monoclinic GaTe (No. 12)
functional: DFT (LDA)
unit cell volume (24 atoms): 681.2 Å³

orthorhombic PbSi2C2Sn (No. 44)
functional: DFT (r2SCAN)
unit cell volume: 208.7 Å³
number of atoms in the cell: 12

monoclinic copper cadmium tin sulfide (Cu2CdSnS4) (No. 5)
functional: PET-MAD-S 1.6 (machine-learned potential)
volume of the conventional unit cell (16 atoms): 339.4 Å³

Ba3CaTeSe3 (Amm2)
functional: PET-MAD-S 1.6 (machine-learned potential)
volume of the conventional unit cell: 567.8 Å³
number of formula units Z: 2